1. NaNiSiO$_{4}$ (P2$_{1}$2$_{1}$2$_{1}$): PBE+U total magnetic moment 0.00 μB/formula unit
2. NiSi$_{2}$P$_{3}$ (Cmc2$_{1}$): r²SCAN total magnetic moment 0.00 μB/formula unit
3. MgZnBe$_{2}$O$_{4}$ (Pc): r²SCAN total magnetic moment 0.00 μB/formula unit
4. Cs$_{2}$ThSe$_{3}$ (Cmcm): r2SCAN+rVV10 total magnetic moment 0.00 μB/formula unit